monoclinic Cu2NiSiO4 in P2/m, no. 10
functional: r²SCAN+SOC
remark: other calculations of this phase find no net moment
net magnetic moment: 2.00 μB per formula unit

cubic Ti3Ni in Pm-3n, no. 223
functional: r²SCAN
magnetic moment: 0.00 μB per formula unit

tetragonal BaZnBi2 in I4/mmm, no. 139
functional: r²SCAN
net moment: 0.00 μB per formula unit

monoclinic BeICl in C2/m, no. 12
functional: r²SCAN+rVV10
magnetic moment: 0.00 μB per formula unit